First-principles data

Within LDA, MoN2 (space group P-6m2) is found to have a volume of the conventional unit cell (3 atoms) of 27.48 Å³ and a volume per atom of 9.162 Å³.
HoNiC2 (space group Amm2) was studied in PBE, where its volume of the conventional unit cell (Z = 2) equals 96.48 Å³ and its volume per atom equals 12.06 Å³.
Within PBEsol, tetragonal ordered Mg₀.₅Hg₀.₂₅Zn₀.₂₅S (space group P4̄m2, #115) is found to have a volume of the conventional unit cell of 178.7 Å³ and a number of atoms in the cell of 8.
LiTiTe2 (space group P-3m1) was studied in r²SCAN, where its volume of the conventional unit cell equals 95.64 Å³, its number of atoms in the cell equals 4 and its volume per atom equals 23.91 Å³.